Within r²SCAN, tetragonal Ti$_{2}$Pt$_{2}$In (#136) is found to have a conventional cell volume (20 atoms) of 342.0 Å³. Within r²SCAN+rVV10, tetragonal Ra$_{4}$Sb$_{2}$O (#107) is found to have a cell volume of 550.1 Å³ and a number of formula units Z of 2. triclinic Ba$_{8}$Rh$_{2}$AsP (#2) was studied in PET-OMat-S (machine-learned potential), where its unit cell volume equals 580.3 Å³ and its number of formula units Z equals 1. epsilon-In$_{2}$S$_{3}$ was studied in LDA, where its cell volume V (hexagonal axes) equals 639.2 Å³, its number of formula units Z equals 6 and its volume per atom equals 21.31 Å³. triclinic C$_{2}$I$_{5}$Cl$_{9}$ (#1) was studied in r²SCAN+D4, where its unit-cell volume equals 534.4 Å³, its number of formula units Z equals 1 and its volume per atom equals 33.40 Å³. Within LDA, zincblende InN is found to have a volume of the conventional unit cell (8 atoms) of 119.9 Å³. monoclinic Ti$_{3}$VMo (#11) was studied in r²SCAN, where its conventional cell volume (Z = 2) equals 161.9 Å³ and its volume per atom equals 16.19 Å³. Within LAK, Mo3Rh (Pm-3n) is found to have a cell volume V (Z = 2) of 127.1 Å³ and a volume per atom of 15.88 Å³.